Simulation summary

We ran r²SCAN+rVV10 on orthorhombic CuPtLa₂ (Amm2) and found that its DOS near EF (about ±0.2 eV) is 0.900 states/eV per atom and its average Fermi velocity is 3.970 10⁵ m/s. When tetragonal Zr₅Te₄ (I4/m) ((001) plane strained biaxially by -4.5%) is calculated with revTPSS, the DOS near EF (about ±0.2 eV) is 0.584 states/eV per atom. We ran DFT-LDA on AgInSn (P63mc) and found that its DOS near EF (about ±0.2 eV) is 0.434 states/eV per atom. We ran vdW-DF-cx on B2 AlRu ((110) plane strained biaxially by +1%) and found that its DOS near EF (about ±0.2 eV) is 0.819 states/eV per atom, its average Fermi velocity is 5.423 10⁵ m/s, its ΔE vs. the undeformed cell is 3.481 meV per atom and its avg. in-plane stress (+ = tension) is 4.013 GPa. When SnHf2S2Se4 (P3m1) (on the lattice of SnPt2S2Se4) is calculated with rev-vdW-DF2, the DOS near EF (about ±0.2 eV) is 0.090 states/eV per atom. We ran DFT (PBEsol) on cubic SnInSb (F4̄3m) (using the InSnBi cell parameters) and found that its DOS near EF (about ±0.2 eV) is 0.411 states/eV per atom and its average Fermi velocity is 6.341 10⁵ m/s. When orthorhombic Zr₄CN₃ (Pmmm) is calculated with DFT-LDA, the DOS near EF (about ±0.2 eV) is 0.308 states/eV per atom. We ran DFT-LDA on tetragonal In₄NiIr (P4/mmm) and found that its DOS near EF (about ±0.2 eV) is 0.473 states/eV per atom. We ran EV93 on a (001) slab of monoclinic Hf₂Y₂N₃ (C2/m) (16.4 Å thick) and found that its DOS near EF (about ±0.2 eV) is 0.432 states/eV per atom. When monoclinic Ga₂Au₂P₂SbAs (P2) is calculated with r2SCAN meta-GGA, the DOS near EF (about ±0.2 eV) is 0.306 states/eV per atom. When orthorhombic GaCu₅ (Cmmm) ((001) plane strained biaxially by +2%) is calculated with DFT-LDA, the DOS near EF (about ±0.2 eV) is 0.321 states/eV per atom. When trigonal Nb₂C (P3̄m1) (-3.6% strain along the [0001] axis, no transverse cell relaxation) is calculated with WC, the DOS near EF (about ±0.2 eV) is 0.539 states/eV per atom and the average Fermi velocity is 3.232 10⁵ m/s. We ran MS-B86bl on tetragonal HgCu₃Au₄ (I4/mmm) (remark: doubtful) and found that its DOS near EF (about ±0.2 eV) is 0.335 states/eV per atom. We ran r2SCAN meta-GGA on tetragonal Zn₂ZrGe (P4/mmm) and found that its DOS near EF (about ±0.2 eV) is 0.288 states/eV per atom, its average Fermi velocity is 7.912 10⁵ m/s, its isotropically averaged Drude plasma energy is 6.097 eV, its Drude ħω_p (ab-plane component) is 6.237 eV, its intraband plasma energy for polarisation parallel to the c axis is 5.806 eV and its direction-averaged resistivity scaling figure of merit (ρ0λ) is 13.25 10⁻¹⁶ Ω m². We ran DFT-LDA on Ni5Au3 (Cmmm) and found that its DOS near EF (about ±0.2 eV) is 1.680 states/eV per atom, its degree of spin polarisation around EF is -66.18 % and its largest atomic spin magnetic moment is 0.411 μB. We ran DFT (PBEsol) on Hf2CrN3 (I4/mmm) and found that its DOS near EF (about ±0.2 eV) is 0.350 states/eV per atom, its degree of spin polarisation around EF is 6.09 %, its GH is 150.1 GPa, its E_VRH is 374.8 GPa, its elastic stiffness c11 is 450.9 GPa and its elastic stiffness c12 is 167.4 GPa.